When FeCoSn2 (P2/m) is calculated with r²SCAN, the Bader volume averaged over Fe sites is 12.9 Å^3, the Bader volume averaged over Co sites is 13.4 Å^3 and the Bader volume averaged over Sn sites is 22.2 Å^3. We ran SevenNet-l3i5 (machine-learned potential) on MnP-type nickel monosilicide (uniaxial ε_[100] = +2%, ε⊥ = 0) and found that its lowest zone-center optical phonon frequency (negative if imaginary) is 126.7 cm^-1. We ran HSE on Cu2GeTe2Se (Cmc21) and found that its calculated direct gap Eg^dir is 0.55 eV. When Ca6SbO8 (Fm-3m) is calculated with r²SCAN, the elastic stiffness C11 is 194 GPa, the elastic stiffness C12 is 58.9 GPa and the elastic stiffness C44 is 66.3 GPa.